compound, symmetry, theory, result
RbNa2TaSe4, No. 121, r²SCAN, cell volume 510.2 Å³; number of formula units Z 2
ScPdGa, No. 187, r²SCAN, cell volume (Z = 1) 52.09 Å³; volume per atom 17.36 Å³
BaSrAu4Ag2Zn4, No. 12, r2SCAN+D3(BJ), cell volume 501.6 Å³; number of formula units Z 2
FeCo2Ga, No. 65, PBEsol, cell volume (16 atoms) 182.4 Å³; volume per atom 11.40 Å³
fluorite-type AuGa2, -, r²SCAN, cell volume 227.9 Å³; number of atoms in the cell 12
HgZn3Se4, No. 215, PET-OMat-S (machine-learned potential), cell volume (8 atoms) 202.3 Å³
Ca2Au3Zn2, No. 12, r²SCAN, cell volume (14 atoms) 287.4 Å³; volume per atom 20.53 Å³
YScHf, I4mm, SevenNet-l3i5 (machine-learned potential), cell volume 155.5 Å³; number of formula units Z 2; volume per atom 25.92 Å³